Within HSE06, Ba₂Se₂S (#2) (remark: doubtful: it includes the strain energy of another functional's geometry) is found to have a ΔE_mix vs. P1̄ Ba₂Se₃ and P1̄ Ba₂S₃ of 31.70 meV/atom.